Q: What does LDA give for ScPd2 (space group Fddd)?
A: The cell volume V is 377.3 Å³ and the number of atoms in the cell is 24.

Task: estimate the r2SCAN result for CuNbO3 (space group C2/m).
Answer: cell volume V 550.4 Å³ and number of atoms in the cell 40

Task: estimate the r2SCAN+rVV10 result for Sr3Si4As (space group R-3m).
Answer: cell volume V (hexagonal axes, Z = 3) 602.2 Å³

Task: estimate the PET-MAD-S 1.6 (machine-learned potential) result for TaNbN2 (space group P3m1).
Answer: cell volume V 127.7 Å³, number of formula units Z 3 and volume per atom 10.64 Å³